First-principles data

We ran PBEsol on the palladium silicide Pd₃Si₄ [C2/m] and found that its cell volume is 216.5 Å³ and its number of formula units Z is 2.